Ag1 Co1 Pd6 (space group P4/mmm) by r²SCAN -> nearest neighbours (Co–Pd) 2.70 Å, nearest neighbours (Pd–Pd) 2.70 Å, nearest neighbours (Pd–Ag) 2.76 Å
Au3 Ru1 Zn6 (space group P21/m) by r²SCAN -> nearest neighbours (Zn–Zn) 2.60 Å, nearest neighbours (Ru–Zn) 2.63 Å, nearest neighbours (Au–Zn) 2.65 Å
CuCoIrO6 (space group P31c) by r²SCAN+U -> nearest neighbours (Co–O) 1.88 Å, nearest neighbours (Ir–O) 1.89 Å, nearest neighbours (Cu–O) 1.99 Å
CaPdSi2 (space group Cmcm) by r²SCAN -> nearest neighbours (Si–Si) 2.38 Å, nearest neighbours (Pd–Si) 2.43 Å, nearest neighbours (Ca–Si) 3.12 Å
Ti5Ta5Nb2 (space group P-1) by r²SCAN -> nearest neighbours (Ta–Nb) 2.76 Å, nearest neighbours (Ti–Nb) 2.82 Å
gamma-CuTi-type ZrAg by r²SCAN -> nearest neighbours (Ag–Ag) 2.87 Å, nearest neighbours (Zr–Ag) 3.06 Å
Na4Al3Ge3O12I sodalite by r²SCAN -> nearest neighbours (Ge–O) 1.74 Å, nearest neighbours (Al–O) 1.75 Å, nearest neighbours (Na–O) 2.31 Å, nearest neighbours (Na–I) 3.07 Å
Fe1 Zn1 Zr2 (space group P4/mmm) by r²SCAN -> nearest neighbours (Zr–Fe) 2.84 Å, nearest neighbours (Zr–Zn) 2.84 Å
mullite-type Al5O6(BO3) by r²SCAN -> nearest neighbours (B–O) 1.36 Å, nearest neighbours (Al–O) 1.73 Å
Ba2Pd3ZnSb4 (space group P-4m2) by r²SCAN+rVV10 -> nearest neighbours (Pd–Sb) 2.70 Å, nearest neighbours (Zn–Sb) 2.76 Å, nearest neighbours (Ba–Sb) 3.58 Å
Er1 Mn12 (space group I-4m2) by r²SCAN -> nearest neighbours (Mn–Mn) 2.51 Å, nearest neighbours (Er–Mn) 3.11 Å
Ir1 La2 (space group Pnma) by r²SCAN -> nearest neighbours (La–Ir) 2.88 Å
Ca1 Cu6 La4 S10 (space group P-1) by r²SCAN -> nearest neighbours (Cu–S) 2.27 Å, nearest neighbours (Ca–S) 2.73 Å, nearest neighbours (La–S) 2.89 Å
Eu5 Li2 O8 (space group C2/m) by r²SCAN -> nearest neighbours (Li–O) 1.85 Å, nearest neighbours (Eu–O) 2.23 Å
SrLa2Br8 (space group C2/m) by r²SCAN+rVV10 -> nearest neighbours (La–Br) 2.96 Å, nearest neighbours (Sr–Br) 2.99 Å
Ca1 Cl18 Cs2 Nb6 (space group R-3) by r²SCAN+rVV10 -> nearest neighbours (Nb–Cl) 2.45 Å, nearest neighbours (Ca–Cl) 2.75 Å, nearest neighbours (Cs–Cl) 3.51 Å
Ce1 Eu1 F6 (space group Amm2) by r²SCAN -> nearest neighbours (Ce–F) 2.32 Å, nearest neighbours (Eu–F) 2.38 Å
Fe1 Si1 Ti4 (space group P4/mcc) by r²SCAN -> nearest neighbours (Fe–Fe) 2.47 Å, nearest neighbours (Si–Si) 2.47 Å, nearest neighbours (Ti–Fe) 2.59 Å
Ca2 In1 Zn1 (space group Fm-3m) by r²SCAN -> nearest neighbours (Ca–In) 3.25 Å, nearest neighbours (Ca–Zn) 3.25 Å
C15H23NO (space group C2) by r²SCAN+rVV10 -> nearest neighbours (H–O) 0.97 Å, nearest neighbours (C–H) 1.08 Å, nearest neighbours (C–C) 1.39 Å, nearest neighbours (C–N) 1.45 Å, nearest neighbours (C–O) 1.45 Å
Co13Ni3 (space group Amm2) by r²SCAN -> nearest neighbours (Co–Co) 2.45 Å, nearest neighbours (Co–Ni) 2.46 Å
Ca1 Ir1 Mg1 (space group Pnma) by r²SCAN -> nearest neighbours (Mg–Ir) 2.69 Å, nearest neighbours (Ca–Ir) 3.01 Å
Ba3CaU2O9 (space group P-3m1) by r²SCAN+U -> nearest neighbours (U–O) 2.09 Å, nearest neighbours (Ca–O) 2.29 Å, nearest neighbours (Ba–O) 2.99 Å
As3 Ba2 La4 N2 (space group I4/mmm) by r²SCAN+rVV10 -> nearest neighbours (La–N) 2.48 Å, nearest neighbours (Ba–N) 2.66 Å, nearest neighbours (La–As) 3.20 Å
O10 Sc2 Se3 (space group P21/c) by r²SCAN -> nearest neighbours (Se–O) 1.63 Å, nearest neighbours (Sc–O) 2.04 Å
Ga5 Mg1 O8 (space group F-43m) by r²SCAN -> nearest neighbours (Ga–O) 1.98 Å, nearest neighbours (Mg–O) 1.99 Å
beta-ferrous molybdate (space group C2/m) by r²SCAN+U -> nearest neighbours (Mo–O) 1.74 Å, nearest neighbours (Fe–O) 2.05 Å
NbPd2Al3 (space group P4/mmm) by r²SCAN -> nearest neighbours (Pd–Al) 2.62 Å, nearest neighbours (Nb–Al) 2.87 Å
Li1 Mo2 O6 Ta1 (space group R3) by r²SCAN+U -> nearest neighbours (Ta–O) 1.92 Å, nearest neighbours (Li–O) 1.95 Å, nearest neighbours (Mo–O) 2.11 Å
Zn2Sn2Sb3P (space group C2) by r²SCAN+rVV10 -> nearest neighbours (Zn–P) 2.36 Å, nearest neighbours (Sn–P) 2.56 Å, nearest neighbours (Zn–Sb) 2.62 Å
Sr3CoO5 (space group I4/mcm) by r²SCAN+U -> nearest neighbours (Co–O) 1.78 Å, nearest neighbours (Sr–O) 2.45 Å
Br5 I2 Rb2 (space group P1) by r²SCAN+rVV10 -> nearest neighbours (I–Br) 2.67 Å, nearest neighbours (Rb–Br) 3.37 Å